Simulation summary

## Cu2GeHgS2Te2 (#42)
r2SCAN results
volume of the conventional unit cell (Z = 4): 773.4 Å³

## Co2CuTi3 (#164)
PBEsol results
unit cell volume (Z = 1): 78.48 Å³

## Pb3Sb8 (#166)
r2SCAN+rVV10 results
unit-cell volume (hexagonal axes): 1036 Å³
number of formula units Z: 3

## CoGeTh (#62)
r2SCAN results
unit cell volume: 230.2 Å³
number of atoms in the cell: 12

## AgSbSe2 (R-3m)
PBEsol results
unit-cell volume (hexagonal axes, Z = 3): 273.5 Å³

## La2SbSe (P4/mmm)
LDA+SOC results
unit cell volume: 119.9 Å³
number of atoms in the cell: 4

## KHTeOF4 (P21)
r2SCAN+rVV10 results
cell volume V (16 atoms): 236.6 Å³

## Ge5STe4 (#166)
AM05 results
unit cell volume (hexagonal axes): 729.3 Å³
number of formula units Z: 3